Simulation summary

When β1-Ni3Si (uniaxial [110] strain of +2%) is calculated with HSE03, the minimum optical phonon frequency ω_min at the Γ point (imaginary modes negative) is 188.3 cm^-1.

When NbRhNi (I4mm, no. 107) is calculated with PET-OMat-S (machine-learned potential), the minimum optical phonon frequency ω_min at the Γ point (imaginary modes negative) is 151.1 cm^-1.

When Sc2GaP (Cmcm, no. 63) (ε_biax = +1% in the (001) plane) is calculated with MACE-MPA-0 (machine-learned potential), the minimum optical phonon frequency ω_min at the Γ point (imaginary modes negative) is 79.64 cm^-1.

When MgBe2Sb2 (P-3m1, no. 164) is calculated with DFT-r2SCAN, the minimum optical phonon frequency ω_min at the Γ point (imaginary modes negative) is 51.43 cm^-1.

We ran HSE12s on Pb3CGe2 (I-4m2, no. 119) and found that its minimum optical phonon frequency ω_min at the Γ point (imaginary modes negative) is 31.87 cm^-1.

When Pb2SnGeP4 (I-4, no. 82) is calculated with optB88-vdW, the minimum optical phonon frequency ω_min at the Γ point (imaginary modes negative) is 44.41 cm^-1.

When YScPdCu (F-43m, no. 216) is calculated with HISS, the minimum optical phonon frequency ω_min at the Γ point (imaginary modes negative) is 67.32 cm^-1.

When Nb2Se5 (Fdd2, no. 43) is calculated with DFT-r2SCAN (remark: doubtful: this method may have relaxed the cell to another structure than the given one), the minimum optical phonon frequency ω_min at the Γ point (imaginary modes negative) is -51.85 cm^-1 and the mean high-frequency relative permittivity is 7.288.

We ran SevenNet-l3i5 (machine-learned potential) on LaNi2In (P63/mmc, no. 194) and found that its minimum optical phonon frequency ω_min at the Γ point (imaginary modes negative) is 47.87 cm^-1.

When In2Al2NP3 (Amm2, no. 38) is calculated with GFN1-xTB (tight binding), the minimum optical phonon frequency ω_min at the Γ point (imaginary modes negative) is 35.75 cm^-1.

When CuAgCdSiS2Te2 (C2, no. 5) is calculated with DFT-r2SCAN, the minimum optical phonon frequency ω_min at the Γ point (imaginary modes negative) is 30.02 cm^-1.

When ordered Sn0.25Si0.75 (Cm, no. 8) is calculated with PET-MAD-S 1.6 (machine-learned potential), the minimum optical phonon frequency ω_min at the Γ point (imaginary modes negative) is 64.83 cm^-1.

When InAl2PAs2 (Immm) is calculated with DFT-PBEsol, the minimum optical phonon frequency ω_min at the Γ point (imaginary modes negative) is 82.05 cm^-1.

When moncheite (PtTe2) (ε_biax = -2.4% in the (0001) plane) is calculated with DFT-r2SCAN, the minimum optical phonon frequency ω_min at the Γ point (imaginary modes negative) is 125.0 cm^-1.

We ran DFT-PBEsol on Ca2Li3 (P-3m1, no. 164) and found that its minimum optical phonon frequency ω_min at the Γ point (imaginary modes negative) is 96.17 cm^-1.

When AuSn2 (I4/mcm, no. 140) is calculated with HSE12, the minimum optical phonon frequency ω_min at the Γ point (imaginary modes negative) is 21.48 cm^-1.

We ran MACE-MPA-0+D3(BJ) (machine-learned potential) on CuC4N2H4Cl2 (C2/m, no. 12) (at 3 GPa) and found that its minimum optical phonon frequency ω_min at the Γ point (imaginary modes negative) is 108.5 cm^-1.

When Na2LaBiTeS3 (Pm, no. 6) (uniaxial [001] strain of +0.5%) is calculated with DFT-PBEsol, the minimum optical phonon frequency ω_min at the Γ point (imaginary modes negative) is 48.97 cm^-1, the mean high-frequency relative permittivity is 7.641 and the isotropically averaged refractive index n(λ → ∞) is 2.764.

We ran PET-MAD-S 1.6 (machine-learned potential) on Cd2HgSTe2 (Imm2) and found that its minimum optical phonon frequency ω_min at the Γ point (imaginary modes negative) is 11.30 cm^-1, its mean phonon thermal conductivity κph at a temperature of 300 K is 1.147 W m⁻¹ K⁻¹ and its directionally averaged lattice thermal conductivity at 300 K without isotope scattering is 1.154 W m⁻¹ K⁻¹.

We ran DFT-r2SCAN on Ca2BiBr (R-3m) (+2% uniaxial strain along [0001], other dimensions held) and found that its minimum optical phonon frequency ω_min at the Γ point (imaginary modes negative) is 32.17 cm^-1.

We ran HISS+SOC on MgInAlTe4 (I-4) and found that its minimum optical phonon frequency ω_min at the Γ point (imaginary modes negative) is 55.37 cm^-1.

We ran DFT-PBEsol on Pd3Au (I4/mmm) (at 8 GPa) and found that its minimum optical phonon frequency ω_min at the Γ point (imaginary modes negative) is 140.1 cm^-1.

When PtS2Cl2 (C2/m, no. 12) (uniaxial [010] strain of +1.6%) is calculated with rVV10, the minimum optical phonon frequency ω_min at the Γ point (imaginary modes negative) is 96.70 cm^-1.

We ran EAM (force field) on CoCu2 (P-62m, no. 189) and found that its minimum optical phonon frequency ω_min at the Γ point (imaginary modes negative) is 16.27 cm^-1.

When wurtzite InP (P63mc, no. 186) (uniaxial [11-20] strain of -2.4%) is calculated with MACE-MPA-0 (machine-learned potential), the minimum optical phonon frequency ω_min at the Γ point (imaginary modes negative) is 58.72 cm^-1.

We ran rVV10 on Sr2SnI6 (C2/m, no. 12) ((001)-plane biaxial strain: +3%, cell clamped out of plane) and found that its minimum optical phonon frequency ω_min at the Γ point (imaginary modes negative) is 16.78 cm^-1.

When rucklidgeite (PbBi2Te4) is calculated with GFN1-xTB (tight binding), the minimum optical phonon frequency ω_min at the Γ point (imaginary modes negative) is 29.31 cm^-1.

When ordered Ge0.1Sn0.9 (R3m, no. 160) (ε_biax = +1.5% in the (0001) plane) is calculated with SevenNet-l3i5 (machine-learned potential), the minimum optical phonon frequency ω_min at the Γ point (imaginary modes negative) is 17.65 cm^-1.

We ran HSE12s on CaZnP (C2/m, no. 12) and found that its minimum optical phonon frequency ω_min at the Γ point (imaginary modes negative) is 124.3 cm^-1.

We ran DFT-HSE06 on BaSrGa (F-43m) and found that its minimum optical phonon frequency ω_min at the Γ point (imaginary modes negative) is 93.43 cm^-1.

We ran MACE-MPA-0 (machine-learned potential) on Ga3AlAs2Sb2 (R3m, no. 160) ([1-100] axis strained by +2%, remaining dimensions unchanged) and found that its minimum optical phonon frequency ω_min at the Γ point (imaginary modes negative) is 41.10 cm^-1.

We ran DFT-HSE06 on AuZn5 (P-62m) (at 5 GPa) and found that its minimum optical phonon frequency ω_min at the Γ point (imaginary modes negative) is 96.16 cm^-1.